First-principles data

With r2SCAN, we obtain for Sc3RhPt3 (R-3) an interband contribution to ε2 at 0.5 eV of 90, an interband contribution to ε2 at 0.75 eV of 61, an interband contribution to ε2 at 1 eV of 48, an interband contribution to ε2 at 1.25 eV of 33, an interband contribution to ε2 at 1.5 eV of 24 and an interband contribution to ε2 at 2 eV of 16.
With r2SCAN, we obtain for orthorhombic ZnCuBa₂ (Amm2) an interband contribution to ε2 at 3 eV of 5.4 and an interband contribution to ε2 at 5 eV of 3.1.
Calculations on monoclinic PtIr₂Ge₄ (C2/m) with r2SCAN yield an interband contribution to ε2 at 0.5 eV of 17, an interband contribution to ε2 at 0.75 eV of 14, an interband contribution to ε2 at 1 eV of 15, an interband contribution to ε2 at 1.25 eV of 13, an interband contribution to ε2 at 1.5 eV of 14 and an interband contribution to ε2 at 2 eV of 19.
With r2SCAN, we obtain for cubic RuMn₂Ge (F4̄3m) an interband contribution to ε2 at 3 eV of 17 and an interband contribution to ε2 at 5 eV of 9.8.
Calculations on tetragonal In₅Li₂ (P4/mbm) with r2SCAN yield an interband contribution to ε2 at 3 eV of 3.6 and an interband contribution to ε2 at 5 eV of 3.0.
Calculations on HfNiIr2 (P4/mmm) with r2SCAN yield an interband contribution to ε2 at 0.5 eV of 40, an interband contribution to ε2 at 0.75 eV of 52, an interband contribution to ε2 at 1 eV of 37, an interband contribution to ε2 at 1.25 eV of 28, an interband contribution to ε2 at 1.5 eV of 29 and an interband contribution to ε2 at 2 eV of 18.
With r2SCAN, we obtain for monoclinic Rh₂La₃Si₄ (C2/m) an interband contribution to ε2 at 0.5 eV of 63, an interband contribution to ε2 at 0.75 eV of 34, an interband contribution to ε2 at 1 eV of 30, an interband contribution to ε2 at 1.25 eV of 24, an interband contribution to ε2 at 1.5 eV of 17 and an interband contribution to ε2 at 2 eV of 13.
Calculations on tetragonal Al₄Au₃Ba₂Ge (P4̄m2) with r2SCAN yield an interband contribution to ε2 at 0.5 eV of 90, an interband contribution to ε2 at 0.75 eV of 54, an interband contribution to ε2 at 1 eV of 36, an interband contribution to ε2 at 1.25 eV of 26, an interband contribution to ε2 at 1.5 eV of 21 and an interband contribution to ε2 at 2 eV of 17.
With r2SCAN, we obtain for tetragonal Ga₂RhSc₂ (P4/mbm) an interband contribution to ε2 at 0.5 eV of 41, an interband contribution to ε2 at 0.75 eV of 46, an interband contribution to ε2 at 1 eV of 30, an interband contribution to ε2 at 1.25 eV of 27, an interband contribution to ε2 at 1.5 eV of 17 and an interband contribution to ε2 at 2 eV of 22.
With r2SCAN, we obtain for tetragonal Zr₄ScP₅ (I4/mmm) an interband contribution to ε2 at 0.5 eV of 35, an interband contribution to ε2 at 0.75 eV of 16, an interband contribution to ε2 at 1 eV of 11, an interband contribution to ε2 at 1.25 eV of 7.1, an interband contribution to ε2 at 1.5 eV of 7.0 and an interband contribution to ε2 at 2 eV of 7.7.
Calculations on tetragonal InY₆La (P4/mmm) with r2SCAN yield an interband contribution to ε2 at 3 eV of 11 and an interband contribution to ε2 at 5 eV of 5.6.
Calculations on monoclinic Au₄SrGe₂ (C2/m) with r2SCAN yield an interband contribution to ε2 at 0.5 eV of 27, an interband contribution to ε2 at 0.75 eV of 31, an interband contribution to ε2 at 1 eV of 27, an interband contribution to ε2 at 1.25 eV of 32, an interband contribution to ε2 at 1.5 eV of 27 and an interband contribution to ε2 at 2 eV of 22.
With r2SCAN, we obtain for cubic Ni₄NbMg (F4̄3m) an interband contribution to ε2 at 0.5 eV of 156, an interband contribution to ε2 at 0.75 eV of 73, an interband contribution to ε2 at 1 eV of 53, an interband contribution to ε2 at 1.25 eV of 38, an interband contribution to ε2 at 1.5 eV of 32 and an interband contribution to ε2 at 2 eV of 22.
With r2SCAN, we obtain for CaTaNbIr2 (I-4m2) an interband contribution to ε2 at 0.5 eV of 25, an interband contribution to ε2 at 0.75 eV of 37, an interband contribution to ε2 at 1 eV of 40, an interband contribution to ε2 at 1.25 eV of 19, an interband contribution to ε2 at 1.5 eV of 14 and an interband contribution to ε2 at 2 eV of 13.
Calculations on orthorhombic In₂Ag₅Sr (Immm) with r2SCAN yield an interband contribution to ε2 at 3 eV of 5.0 and an interband contribution to ε2 at 5 eV of 4.2.
With r2SCAN, we obtain for orthorhombic Ga₆AgMg (Cmmm) an interband contribution to ε2 at 0.5 eV of 208, an interband contribution to ε2 at 0.75 eV of 123, an interband contribution to ε2 at 1 eV of 89, an interband contribution to ε2 at 1.25 eV of 61, an interband contribution to ε2 at 1.5 eV of 38 and an interband contribution to ε2 at 2 eV of 17.